Computed values

## manganese selenophosphate (R-3)
PBE+D3 results
remark: D3 may have made this false
conventional cell volume (hexagonal axes, 30 atoms): 664.5 Å³